crystal, symmetry, system, functional, remark, volume per atom [Å3/atom]
ordered Mg0.25Zn0.75S, "P3m1, #156", -, DFT-LDA, -, 19.6
ordered Ga0.5Al0.5P, "R3m, #160", -, r2SCAN+D3(BJ), -, 20.3
LiMnP, "P4/nmm, #129", -, hybrid DFT (HSE06), -, 17.0
Ni6IrCu, "Fm-3m, #225", -, DFT (r2SCAN), -, 11.2
Al4W2Mo3, P-3m1, -, DFT (r2SCAN), -, 15.3
WNi3, "Pmmn, #59", -, DFT (r2SCAN), -, 11.6
Zr5VAu2, "P-4m2, #115", -, DFT (r2SCAN), not the ground state, 20.1
TiPd5Au4, C2/m, -, DFT (r2SCAN), -, 15.9
ErNi2ScO5, "Cmc21, #36", -, r2SCAN+U, -, 10.6
CsNa2Sb, "R-3m, #166", -, DFT (PBEsol), -, 37.3
B8P6SbAs, "Amm2, #38", -1.2% strain applied along the [001] axis, GFN1-xTB (tight binding), -, 12.5
Rh6AgAuZn4, "I4/mmm, #139", -, DFT (PBEsol), -, 13.9